First-principles data

| Compound | Symmetry | System | Method | Remark | Result |
|---|---|---|---|---|---|
| Pd₂BaS₄ | P2₁/m | arsenic-for-sulfur substitution, Wyck. 2e, frac. coords 0.03 0.25 0.79, defect's lowest-energy growth limit | r2SCAN with HSE06 band edges | - | defect formation energy of the -1 charge state for EF at the valence band edge 1.99 eV |
| strontium indium sulfide | Fddd | strontium-on-indium antisite defect, 32h position, fractional coordinates 0.09, 0, 0.95, optimal growth conditions for forming this defect | r2SCAN+rVV10 with HSE06 band edges | further charges may be stable | defect formation energy of the +3 charge state for EF at the valence band edge 0.59 eV; defect formation energy of the 0 charge state for EF at the valence band edge 2.03 eV; defect formation energy of the -1 charge state for EF at the valence band edge 3.05 eV |
| silver copper sulfide | Cmcm | cadmium-for-silver substitution, defect formation energy minimized over growth conditions | r2SCAN with HSE06 band edges | - | defect formation energy of the +1 charge state for EF at the valence band edge 1.06 eV; defect formation energy of the 0 charge state for EF at the valence band edge 1.80 eV; defect formation energy of the -1 charge state for EF at the valence band edge 2.60 eV |
| SnAlSbO₆ | P-31c | silicon-for-antimony substitution, defect formation energy minimized over growth conditions | r2SCAN with HSE06 band edges | further charges may be stable | defect formation energy of the 0 charge state for EF at the valence band edge 2.18 eV; defect formation energy of the -1 charge state for EF at the valence band edge 3.86 eV |
| magnesium telluromolybdate | P2₁2₁2 | thulium-for-tellurium substitution, defect formation energy minimized over growth conditions | r2SCAN+rVV10 with HSE06 band edges | - | defect formation energy of the +1 charge state for EF at the valence band edge 1.58 eV; defect formation energy of the 0 charge state for EF at the valence band edge 2.59 eV; defect formation energy of the -1 charge state for EF at the valence band edge 4.23 eV |
| monoclinic copper germanium sulfide | Cc | vacant sulfur site, 4a site at x = 0.38, y = 0.42, z = 0.12, growth conditions giving the lowest defect formation energy | r2SCAN with HSE06 band edges | further charges may be stable | defect formation energy of the 0 charge state for EF at the valence band edge 1.20 eV |
| CaTe₃O₈ | C2/c | hydrogen interstitial defect, defect formation energy minimized over growth conditions | r2SCAN with HSE06 band edges | further charges may be stable | defect formation energy of the +1 charge state for EF at the valence band edge -1.48 eV; defect formation energy of the -1 charge state for EF at the valence band edge 3.82 eV |
| SmNaSe₂ | R-3m | sodium-on-samarium antisite defect, defect formation energy minimized over growth conditions | r2SCAN+rVV10 with HSE06 band edges | further charges may be stable | defect formation energy of the 0 charge state for EF at the valence band edge 1.81 eV; defect formation energy of the -1 charge state for EF at the valence band edge 1.93 eV; defect formation energy of the -2 charge state for EF at the valence band edge 2.56 eV |
| NdMoO4Br | P-1 | Mn on Mo's site, site 2i at 0.23 0.82 0.13, in the growth that favours it most | r2SCAN with HSE06 band edges | - | defect formation energy of the 0 charge state for EF at the valence band edge 4.04 eV; defect formation energy of the -1 charge state for EF at the valence band edge 4.95 eV; defect formation energy of the -2 charge state for EF at the valence band edge 7.69 eV; defect formation energy of the -3 charge state for EF at the valence band edge 10.78 eV |
| ScBa₂SbO₆ | Fm-3m | hydrogen interstitial defect, defect formation energy minimized over growth conditions | r2SCAN with HSE06 band edges | further charges may be stable | defect formation energy of the +1 charge state for EF at the valence band edge -1.23 eV; defect formation energy of the -1 charge state for EF at the valence band edge 7.14 eV |
| aluminum nitride | - | titanium interstitial defect, defect formation energy minimized over growth conditions | r2SCAN with HSE06 band edges | - | defect formation energy of the +4 charge state for EF at the valence band edge -2.21 eV; defect formation energy of the +1 charge state for EF at the valence band edge 5.14 eV; defect formation energy of the 0 charge state for EF at the valence band edge 9.87 eV; defect formation energy of the -1 charge state for EF at the valence band edge 15.60 eV |
| Hf2ON2 | P1 | Si on N's site, site 1a at 0.98 0.2 0.92, in the growth that favours it most | r2SCAN with HSE06 band edges | further charges may be stable | defect formation energy of the +3 charge state for EF at the valence band edge 0.34 eV; defect formation energy of the +2 charge state for EF at the valence band edge 2.49 eV; defect formation energy of the +1 charge state for EF at the valence band edge 4.04 eV; defect formation energy of the 0 charge state for EF at the valence band edge 6.40 eV; defect formation energy of the -1 charge state for EF at the valence band edge 8.57 eV |